Ba₂PtZrO₆ (space group Fm3̄m), Pt-on-Zr antisite
functional: r2SCAN with HSE06 band edges
remark: further charges may be stable
zero-phonon transition energy for hole capture by the q = -1 defect: 1.99 eV
reorganisation energy λ for hole capture by a centre of charge -1: 0.38 eV
average vibrational quantum for hole capture by a center of charge -1: 63 meV
lower bound on the Huang–Rhys factor S for hole capture in charge state -1: 6.0
emission maximum assuming radiative hole capture by a center of charge -1: 1.61 eV

Ta₄Co₅As₅ (space group I4̄), vacant As site, crystallographic site 2c, frac. coords. [0, 0.5, 0.25]
functional: r2SCAN with HSE06 band edges
remark: further charges may be stable
zero-phonon transition energy for hole capture by the q = 0 defect: 1.18 eV
reorganisation energy λ for hole capture by a centre of charge 0: 0.08 eV
emission maximum assuming radiative hole capture by a center of charge 0: 1.11 eV
FWHM at 300 K of the luminescence from hole capture by a centre of charge 0: 0.15 eV

NaDySe₂ (space group R3̄m), vacant Dy site
functional: r2SCAN+rVV10 with HSE06 band edges
remark: further charges may be stable
0–0 transition energy for electron capture starting from charge state -2: 1.42 eV
relaxation energy for electron capture in charge state -2: 0.48 eV
mean phonon energy of the q → q − 1 electron-capture transition with q = -2: 19 meV
lower bound on the Huang–Rhys factor S for electron capture in charge state -2: 25.0
classical ΔEb for nonradiative electron capture at charge -2: 0.47 eV
peak photon energy emitted if electron capture by the -2 charge state is radiative: 0.94 eV

β-RbSmMo₂O₈, Zr-for-Sm substitution
functional: r2SCAN with HSE06 band edges
remark: further charges may be stable
zero-phonon transition energy for hole capture by the q = 0 defect: 4.27 eV
reorganisation energy λ for hole capture by a centre of charge 0: 0.54 eV
average vibrational quantum for hole capture by a center of charge 0: 67 meV
classical barrier for nonradiative hole capture in charge state 0: 6.40 eV
emission maximum assuming radiative hole capture by a center of charge 0: 3.73 eV
FWHM at 300 K of the luminescence from hole capture by a centre of charge 0: 0.48 eV

kyanite (Al₂SiO₅), Al-on-Si antisite, Wyckoff position 2i (0.31, 0.29, 0.67)
functional: r2SCAN with HSE06 band edges
remark: further charges may be stable
0–0 transition energy for electron capture starting from charge state 0: 5.72 eV
relaxation energy for electron capture in charge state 0: 1.51 eV
mean phonon energy of the q → q − 1 electron-capture transition with q = 0: 78 meV
lower bound on the Huang–Rhys factor S for electron capture in charge state 0: 19.5
classical ΔEb for nonradiative electron capture at charge 0: 2.92 eV
peak photon energy emitted if electron capture by the 0 charge state is radiative: 4.21 eV

ZnRhF₅ (space group C2/c), In-for-Zn substitution
functional: r2SCAN with HSE06 band edges
remark: further charges may be stable
zero-phonon transition energy for hole capture by the q = 0 defect: 2.00 eV
reorganisation energy λ for hole capture by a centre of charge 0: 0.85 eV
average vibrational quantum for hole capture by a center of charge 0: 47 meV
lower bound on the Huang–Rhys factor S for hole capture in charge state 0: 18.1
classical barrier for nonradiative hole capture in charge state 0: 0.39 eV
emission maximum assuming radiative hole capture by a center of charge 0: 1.15 eV

ZnMo₂O₇ (space group P2₁), Cl-for-O substitution, site at 0.25 0.79 0.41, multiplicity 2, Wyckoff letter a
functional: r2SCAN with HSE06 band edges
zero-phonon transition energy for hole capture by the q = 0 defect: 3.37 eV
reorganisation energy λ for hole capture by a centre of charge 0: 0.88 eV
average vibrational quantum for hole capture by a center of charge 0: 82 meV
classical barrier for nonradiative hole capture in charge state 0: 1.76 eV
emission maximum assuming radiative hole capture by a center of charge 0: 2.49 eV
FWHM at 300 K of the luminescence from hole capture by a centre of charge 0: 0.66 eV

orthorhombic vanadium pentoxide (space group Pmmn), Li at an interstitial site
functional: DFT-HSE06
remark: further charges may be stable
zero-phonon transition energy for hole capture by the q = 0 defect: 2.58 eV
reorganisation energy λ for hole capture by a centre of charge 0: 0.83 eV
average vibrational quantum for hole capture by a center of charge 0: 90 meV
lower bound on the Huang–Rhys factor S for hole capture in charge state 0: 9.2
classical barrier for nonradiative hole capture in charge state 0: 0.93 eV
emission maximum assuming radiative hole capture by a center of charge 0: 1.75 eV

SrMg₃TiN₄ (space group I4₁/a), Al-for-Ti substitution
functional: r2SCAN with HSE06 band edges
remark: further charges may be stable
0–0 transition energy for electron capture starting from charge state 0: 2.94 eV
relaxation energy for electron capture in charge state 0: 0.46 eV
mean phonon energy of the q → q − 1 electron-capture transition with q = 0: 62 meV
lower bound on the Huang–Rhys factor S for electron capture in charge state 0: 7.4
classical ΔEb for nonradiative electron capture at charge 0: 3.32 eV
peak photon energy emitted if electron capture by the 0 charge state is radiative: 2.48 eV

Zr₂Pt₂GaBi (space group I4̄2d), vacant Ga site
functional: r2SCAN with HSE06 band edges
remark: further charges may be stable
zero-phonon transition energy for hole capture by the q = -1 defect: 0.72 eV
reorganisation energy λ for hole capture by a centre of charge -1: 0.06 eV
emission maximum assuming radiative hole capture by a center of charge -1: 0.65 eV
FWHM at 300 K of the luminescence from hole capture by a centre of charge -1: 0.13 eV

CaMg3GeN4 (space group Cm), N vacancy, site 2a at 0.73 0 0.33
functional: r2SCAN with HSE06 band edges
remark: further charges may be stable
0–0 transition energy for electron capture starting from charge state +2: 2.00 eV
relaxation energy for electron capture in charge state +2: 0.83 eV
mean phonon energy of the q → q − 1 electron-capture transition with q = +2: 47 meV
lower bound on the Huang–Rhys factor S for electron capture in charge state +2: 17.7
classical ΔEb for nonradiative electron capture at charge +2: 0.41 eV
peak photon energy emitted if electron capture by the +2 charge state is radiative: 1.17 eV

alpha-silicon nitride, Ga-for-Si substitution, crystallographic site 6c, frac. coords. [0.09, 0.83, 0.29]
functional: DFT-HSE06
remark: further charges may be stable
0–0 transition energy for electron capture starting from charge state 0: 5.35 eV
relaxation energy for electron capture in charge state 0: 0.82 eV
mean phonon energy of the q → q − 1 electron-capture transition with q = 0: 87 meV
lower bound on the Huang–Rhys factor S for electron capture in charge state 0: 9.5
classical ΔEb for nonradiative electron capture at charge 0: 6.22 eV
peak photon energy emitted if electron capture by the 0 charge state is radiative: 4.52 eV

rhombohedral bismuth triiodide, Mg-for-Bi substitution
functional: r2SCAN+rVV10 with HSE06 band edges
remark: further charges may be stable
0–0 transition energy for electron capture starting from charge state 0: 2.34 eV
relaxation energy for electron capture in charge state 0: 0.97 eV
mean phonon energy of the q → q − 1 electron-capture transition with q = 0: 14 meV
lower bound on the Huang–Rhys factor S for electron capture in charge state 0: 69.9
classical ΔEb for nonradiative electron capture at charge 0: 0.48 eV
peak photon energy emitted if electron capture by the 0 charge state is radiative: 1.37 eV

CsAgCl₂ (space group Cmcm), vacant Cs site
functional: r2SCAN+rVV10 with HSE06 band edges
remark: further charges may be stable
0–0 transition energy for electron capture starting from charge state 0: 2.86 eV
relaxation energy for electron capture in charge state 0: 0.73 eV
mean phonon energy of the q → q − 1 electron-capture transition with q = 0: 24 meV
lower bound on the Huang–Rhys factor S for electron capture in charge state 0: 31.0
classical ΔEb for nonradiative electron capture at charge 0: 1.54 eV
peak photon energy emitted if electron capture by the 0 charge state is radiative: 2.13 eV

hexagonal Al₄SiC₄, B-for-Si substitution
functional: r2SCAN with HSE06 band edges
remark: further charges may be stable
0–0 transition energy for electron capture starting from charge state 0: 1.46 eV
relaxation energy for electron capture in charge state 0: 0.63 eV
mean phonon energy of the q → q − 1 electron-capture transition with q = 0: 65 meV
lower bound on the Huang–Rhys factor S for electron capture in charge state 0: 9.6
classical ΔEb for nonradiative electron capture at charge 0: 0.27 eV
peak photon energy emitted if electron capture by the 0 charge state is radiative: 0.83 eV

LiNbO3-type magnesium titanate (space group R3c), Mg-on-Ti antisite
functional: r2SCAN with HSE06 band edges
0–0 transition energy for electron capture starting from charge state -1: 3.63 eV
relaxation energy for electron capture in charge state -1: 1.23 eV
mean phonon energy of the q → q − 1 electron-capture transition with q = -1: 62 meV
lower bound on the Huang–Rhys factor S for electron capture in charge state -1: 19.9
classical ΔEb for nonradiative electron capture at charge -1: 1.17 eV
peak photon energy emitted if electron capture by the -1 charge state is radiative: 2.40 eV